DFT results

compound & space group & theory & result \\
\hline
Ca3CrN3 & P63/m & DFT-r2SCAN & field gradient Vzz (Ca) 2.29 ×10²¹ V/m²; field gradient's asymmetry (Ca) 0.24; quadrupole coupling size (Ca) 2.26 MHz; highest NQR line (Ca) 0.482 MHz; field gradient Vzz (Cr) 13.7 ×10²¹ V/m²; field gradient's asymmetry (Cr) 0.00 \\
Sc2MgIr2 & Immm & DFT-r2SCAN & resistivity times mean free path along worst axis 20.4 ×10⁻¹⁶ Ω m² \\